Within r²SCAN, La2Rh2Cd [P4/mbm, tetragonal] is found to have a conventional cell volume (Z = 2) of 233.1 Å³. PdGa2O5 [P-1, triclinic] was studied in r²SCAN, where its conventional cell volume equals 350.1 Å³ and its number of formula units Z equals 4.